First-principles data

formula & symmetry & method & result \\
\hline
PdCu3 & R-3m & HISS & volume of the unit cell (hexagonal axes, Z = 3) 153.5 Å³; volume per atom 12.79 Å³ \\
monoclinic Bi5O7I & C2/m & HSE06+D3 & volume of the unit cell (Z = 4) 939.6 Å³; volume per atom 18.07 Å³ \\
urea (CH4N2O) & P-421m & DFT (LDA) & volume of the unit cell (16 atoms) 127.4 Å³ \\
tetragonal Sr2Pd4Ge3Si & P-4m2 & DFT-r2SCAN & volume of the unit cell 194.8 Å³; number of formula units Z 1; volume per atom 19.48 Å³ \\
tetragonal ZrSi5N8 & I-4 & PET-OMAD-S (machine-learned potential) & volume of the unit cell (28 atoms) 295.6 Å³; volume per atom 10.56 Å³ \\
Hg5SSe2Te2 & R3m & optB88-vdW & volume of the unit cell (hexagonal axes) 981.9 Å³; number of atoms in the cell 30 \\
trigonal Ti3Al3Si2C4 & P-3m1 & PET-OMat-S (machine-learned potential) & volume of the unit cell (Z = 1) 145.0 Å³ \\
rhombohedral Cr-Al-Ga compound CrAlGa3 & R-3m & SevenNet-0 (machine-learned potential) & volume of the unit cell (hexagonal axes) 270.4 Å³; number of formula units Z 3 \\